titanium monotelluride in P-6m2, no. 187 by GGA-PBEsol → volume of the conventional unit cell 40.81 Å³, number of formula units Z 1, volume per atom 20.41 Å³
Ba2Fe2MnO11ScSm2 in P21, no. 4 by r²SCAN → volume of the conventional unit cell 494.0 Å³, number of formula units Z 2
Bi4PbTe7 in P-3m1, no. 164 by rev-vdW-DF2 → volume of the conventional unit cell (Z = 1) 417.2 Å³
GaHfMgZn in Pmmm, no. 47 by MACE-MPA-0 (machine-learned potential) → volume of the conventional unit cell (4 atoms) 70.96 Å³
S3SeTe2Zn6 in P3m1, no. 156 by HSE → volume of the conventional unit cell 280.5 Å³, number of atoms in the cell 12, volume per atom 23.37 Å³
AgAuCu2In8 in I4/mmm, no. 139 by GGA-PBEsol → volume of the conventional unit cell (Z = 2) 525.0 Å³, volume per atom 21.88 Å³
CsCl-type AlRu by GGA-PBE → volume of the conventional unit cell 27.08 Å³, number of formula units Z 1, volume per atom 13.54 Å³
As3CsPt10 in Amm2, no. 38 by r²SCAN → volume of the conventional unit cell 527.2 Å³, number of atoms in the cell 28
GeK2P2 in Ibam, no. 72 by HSEsol → volume of the conventional unit cell (Z = 4) 553.2 Å³
Ca2OSb2Y2 in I4/mmm, no. 139 by r2SCAN+rVV10 → volume of the conventional unit cell 335.4 Å³, number of formula units Z 2, volume per atom 23.96 Å³
AsTl in C2/m, no. 12 by r2SCAN+rVV10 → volume of the conventional unit cell (Z = 4) 217.8 Å³
body-centered cubic sodium by GGA-PBEsol → volume of the conventional unit cell 72.46 Å³, number of atoms in the cell 2
ordered PtAl0.25Ga1.75 in P-43m, no. 215 by MACE-MPA-0 (machine-learned potential) → volume of the conventional unit cell 215.8 Å³, number of atoms in the cell 12, volume per atom 17.98 Å³
As4S3Sc8 in C2/m, no. 12 by r²SCAN → volume of the conventional unit cell 604.5 Å³, number of atoms in the cell 30, volume per atom 20.15 Å³
NbMoO5 in Cm by r2SCAN+U → volume of the conventional unit cell (14 atoms) 194.5 Å³
Ge2La2OSc2 in I4/mmm, no. 139 by r2SCAN+rVV10 → volume of the conventional unit cell (14 atoms) 303.1 Å³
BiKNa2 in Fm-3m, no. 225 by GGA-PBE → volume of the conventional unit cell 505.6 Å³, number of formula units Z 4
Br12Ge3PbRb4 in Im-3m, no. 229 by r2SCAN+rVV10 → volume of the conventional unit cell 1377 Å³, number of formula units Z 2
N7Ti6Zr in C2/m, no. 12 by GGA-PBEsol → volume of the conventional unit cell 271.0 Å³, number of atoms in the cell 28
FeHMnO4 in Pm, no. 6 by r2SCAN+rVV10 → volume of the conventional unit cell 59.64 Å³, number of formula units Z 1
OP3S3Sc8 in R-3m, no. 166 by r²SCAN → volume of the conventional unit cell (hexagonal axes) 822.1 Å³, number of formula units Z 3
CaIr2O5 in P42/mnm by r²SCAN → volume of the conventional unit cell (32 atoms) 378.9 Å³
marcasite-type RuAs2 in Pnnm by PET-MAD-S 1.6 (machine-learned potential) → volume of the conventional unit cell 101.5 Å³, number of formula units Z 2
barium tetraborate in C2, no. 5 by GGA-PBE → volume of the conventional unit cell (24 atoms) 218.9 Å³
HgZnAsBr in R3m by LDA → volume of the conventional unit cell (hexagonal axes) 332.5 Å³, number of atoms in the cell 12
C10H6I2N2O4 in P-1, no. 2 by HSE06+D3 → volume of the conventional unit cell (24 atoms) 330.1 Å³
AgAu2InO6Sc2 in C2/m, no. 12 by HSEsol → volume of the conventional unit cell 330.5 Å³, number of atoms in the cell 24, volume per atom 13.77 Å³
Mo6Pt7 in R-3m by PET-OMat-S (machine-learned potential) → volume of the conventional unit cell (hexagonal axes) 625.0 Å³, number of formula units Z 3
H5LaRu in P21/m, no. 11 by r²SCAN → volume of the conventional unit cell (Z = 2) 132.6 Å³
NaCl-type tin monophosphide by GGA-PBEsol → volume of the conventional unit cell (Z = 4) 167.3 Å³, volume per atom 20.91 Å³
Lu2Se4Zn in R-3m, no. 166 by r²SCAN → volume of the conventional unit cell (hexagonal axes, 126 atoms) 3250 Å³
Al2MgTe4 in I-4, no. 82 by r²SCAN → volume of the conventional unit cell 460.7 Å³, number of formula units Z 2